Simulation summary

Within r2SCAN+rVV10, C10H2Cl4F3NO2 (#2) is found to have a cell volume V (Z = 2) of 595.3 Å³.
Within WC, Ba2La4Sb3O2 (#139) is found to have a cell volume V of 657.4 Å³ and a number of formula units Z of 2.
Within GGA-PBEsol, TaPbS2 (#194) is found to have a cell volume V (8 atoms) of 169.6 Å³.
Within r²SCAN, TaWGe2Si2 (Cm) is found to have a cell volume V of 353.8 Å³, a number of atoms in the cell of 24 and a volume per atom of 14.74 Å³.
Within PET-OMat-S (machine-learned potential), Ni2AlO4 (#227) is found to have a cell volume V (Z = 8) of 550.4 Å³.
Within HISS+SOC, WAlN2 (P3m1) is found to have a cell volume V (4 atoms) of 43.44 Å³ and a volume per atom of 10.86 Å³.
Within r²SCAN, BaSrGe2 (#26) is found to have a cell volume V of 246.2 Å³ and a number of formula units Z of 2.
CoPtCu (#156) was studied in optB88-vdW (remark: not the ground state), where its cell volume V equals 39.66 Å³, its number of formula units Z equals 1 and its volume per atom equals 13.22 Å³.